Task: estimate the r²SCAN with spin–orbit coupling result for holes in Ga(SO₄)F (C2/c).
Answer: Seebeck coefficient S at T = 600 K and doping concentration 1e+18 cm⁻³ 742 μV K⁻¹, Seebeck coefficient S at T = 600 K and doping concentration 1e+19 cm⁻³ 543 μV K⁻¹, Seebeck coefficient S at T = 600 K and doping concentration 1e+20 cm⁻³ 348 μV K⁻¹ and Seebeck coefficient S at T = 600 K and doping concentration 1e+21 cm⁻³ 171 μV K⁻¹

Q: What does HSE06 with spin–orbit coupling give for holes in Al2SbAs (I-42d)?
A: The Seebeck coefficient S at T = 600 K and doping concentration 1e+18 cm⁻³ is 575 μV K⁻¹, the Seebeck coefficient S at T = 600 K and doping concentration 1e+19 cm⁻³ is 379 μV K⁻¹, the Seebeck coefficient S at T = 600 K and doping concentration 1e+20 cm⁻³ is 199 μV K⁻¹ and the Seebeck coefficient S at T = 600 K and doping concentration 1e+21 cm⁻³ is 78 μV K⁻¹.

Q: What does r²SCAN with spin–orbit coupling give for holes in Au₂SnS₃ (Cmc2₁)?
A: The Seebeck coefficient S at T = 600 K and doping concentration 1e+18 cm⁻³ is 582 μV K⁻¹, the Seebeck coefficient S at T = 600 K and doping concentration 1e+19 cm⁻³ is 385 μV K⁻¹, the Seebeck coefficient S at T = 600 K and doping concentration 1e+20 cm⁻³ is 198 μV K⁻¹ and the Seebeck coefficient S at T = 600 K and doping concentration 1e+21 cm⁻³ is 69 μV K⁻¹.

Q: What does r²SCAN with spin–orbit coupling give for holes in Li₂Nb₄O₁₁ (C2/c)?
A: The Seebeck coefficient S at T = 600 K and doping concentration 1e+18 cm⁻³ is 765 μV K⁻¹, the Seebeck coefficient S at T = 600 K and doping concentration 1e+19 cm⁻³ is 567 μV K⁻¹, the Seebeck coefficient S at T = 600 K and doping concentration 1e+20 cm⁻³ is 371 μV K⁻¹ and the Seebeck coefficient S at T = 600 K and doping concentration 1e+21 cm⁻³ is 189 μV K⁻¹.

Task: estimate the HSE06 with spin–orbit coupling result for electrons in AgAsSeO6 (P312).
Answer: Seebeck coefficient S at T = 600 K and doping concentration 1e+18 cm⁻³ -466 μV K⁻¹, Seebeck coefficient S at T = 600 K and doping concentration 1e+19 cm⁻³ -271 μV K⁻¹ and Seebeck coefficient S at T = 600 K and doping concentration 1e+20 cm⁻³ -105 μV K⁻¹

Task: estimate the HSE06 with spin–orbit coupling result for electrons in BaSr3Ti4O12 (P4/mmm).
Answer: Seebeck coefficient S at T = 600 K and doping concentration 1e+18 cm⁻³ -692 μV K⁻¹, Seebeck coefficient S at T = 600 K and doping concentration 1e+19 cm⁻³ -494 μV K⁻¹, Seebeck coefficient S at T = 600 K and doping concentration 1e+20 cm⁻³ -300 μV K⁻¹ and Seebeck coefficient S at T = 600 K and doping concentration 1e+21 cm⁻³ -128 μV K⁻¹

Task: estimate the r²SCAN+U with spin–orbit coupling result for holes in TiGeO₃ (I4/m).
Answer: Seebeck coefficient S at T = 600 K and doping concentration 1e+18 cm⁻³ 650 μV K⁻¹, Seebeck coefficient S at T = 600 K and doping concentration 1e+19 cm⁻³ 453 μV K⁻¹, Seebeck coefficient S at T = 600 K and doping concentration 1e+20 cm⁻³ 266 μV K⁻¹ and Seebeck coefficient S at T = 600 K and doping concentration 1e+21 cm⁻³ 136 μV K⁻¹

Q: What does r²SCAN with spin–orbit coupling give for electron carriers in MgSc₂SnO₆ (R3)?
A: The Seebeck coefficient S at T = 600 K and doping concentration 1e+18 cm⁻³ is -516 μV K⁻¹, the Seebeck coefficient S at T = 600 K and doping concentration 1e+19 cm⁻³ is -319 μV K⁻¹, the Seebeck coefficient S at T = 600 K and doping concentration 1e+20 cm⁻³ is -142 μV K⁻¹ and the Seebeck coefficient S at T = 600 K and doping concentration 1e+21 cm⁻³ is -38 μV K⁻¹.

Task: estimate the HSE06 with spin–orbit coupling result for electrons in Ca2GeO4 (Pnma).
Answer: Seebeck coefficient S at T = 600 K and doping concentration 1e+18 cm⁻³ -483 μV K⁻¹, Seebeck coefficient S at T = 600 K and doping concentration 1e+19 cm⁻³ -288 μV K⁻¹ and Seebeck coefficient S at T = 600 K and doping concentration 1e+20 cm⁻³ -118 μV K⁻¹

Task: estimate the HSE06 with spin–orbit coupling result for electron carriers in Li₂Ta₄O₁₁ (R3̄c).
Answer: Seebeck coefficient S at T = 600 K and doping concentration 1e+18 cm⁻³ -708 μV K⁻¹, Seebeck coefficient S at T = 600 K and doping concentration 1e+19 cm⁻³ -510 μV K⁻¹, Seebeck coefficient S at T = 600 K and doping concentration 1e+20 cm⁻³ -312 μV K⁻¹ and Seebeck coefficient S at T = 600 K and doping concentration 1e+21 cm⁻³ -114 μV K⁻¹

Q: What does r²SCAN with spin–orbit coupling give for holes in Cs2MgH4 (I4/mmm)?
A: The Seebeck coefficient S at T = 600 K and doping concentration 1e+18 cm⁻³ is 747 μV K⁻¹, the Seebeck coefficient S at T = 600 K and doping concentration 1e+19 cm⁻³ is 549 μV K⁻¹, the Seebeck coefficient S at T = 600 K and doping concentration 1e+20 cm⁻³ is 351 μV K⁻¹ and the Seebeck coefficient S at T = 600 K and doping concentration 1e+21 cm⁻³ is 158 μV K⁻¹.

Task: estimate the r²SCAN with spin–orbit coupling result for holes in Mg₆HfO₈ (Fm3̄m).
Answer: Seebeck coefficient S at T = 600 K and doping concentration 1e+18 cm⁻³ 834 μV K⁻¹, Seebeck coefficient S at T = 600 K and doping concentration 1e+19 cm⁻³ 636 μV K⁻¹, Seebeck coefficient S at T = 600 K and doping concentration 1e+20 cm⁻³ 437 μV K⁻¹ and Seebeck coefficient S at T = 600 K and doping concentration 1e+21 cm⁻³ 238 μV K⁻¹

Task: estimate the HSE06 with spin–orbit coupling result for electron carriers in RhTeCl (C2/m).
Answer: Seebeck coefficient S at T = 600 K and doping concentration 1e+18 cm⁻³ -693 μV K⁻¹, Seebeck coefficient S at T = 600 K and doping concentration 1e+19 cm⁻³ -495 μV K⁻¹, Seebeck coefficient S at T = 600 K and doping concentration 1e+20 cm⁻³ -301 μV K⁻¹ and Seebeck coefficient S at T = 600 K and doping concentration 1e+21 cm⁻³ -132 μV K⁻¹

Task: estimate the r²SCAN with spin–orbit coupling result for electron carriers in Ca₂Bi₂O₅ (P1̄).
Answer: Seebeck coefficient S at T = 600 K and doping concentration 1e+18 cm⁻³ -669 μV K⁻¹, Seebeck coefficient S at T = 600 K and doping concentration 1e+19 cm⁻³ -470 μV K⁻¹, Seebeck coefficient S at T = 600 K and doping concentration 1e+20 cm⁻³ -270 μV K⁻¹ and Seebeck coefficient S at T = 600 K and doping concentration 1e+21 cm⁻³ -57 μV K⁻¹

Q: What does HSE06 with spin–orbit coupling give for holes in HfZr₂Pd₄As₄ (Pm)?
A: The Seebeck coefficient S at T = 600 K and doping concentration 1e+18 cm⁻³ is -2 μV K⁻¹, the Seebeck coefficient S at T = 600 K and doping concentration 1e+19 cm⁻³ is -2 μV K⁻¹, the Seebeck coefficient S at T = 600 K and doping concentration 1e+20 cm⁻³ is 4 μV K⁻¹ and the Seebeck coefficient S at T = 600 K and doping concentration 1e+21 cm⁻³ is 33 μV K⁻¹.

Q: What does HSE06 with spin–orbit coupling give for holes in KSn(SO4)F (P-1)?
A: The Seebeck coefficient S at T = 600 K and doping concentration 1e+18 cm⁻³ is 634 μV K⁻¹, the Seebeck coefficient S at T = 600 K and doping concentration 1e+19 cm⁻³ is 437 μV K⁻¹, the Seebeck coefficient S at T = 600 K and doping concentration 1e+20 cm⁻³ is 244 μV K⁻¹ and the Seebeck coefficient S at T = 600 K and doping concentration 1e+21 cm⁻³ is 88 μV K⁻¹.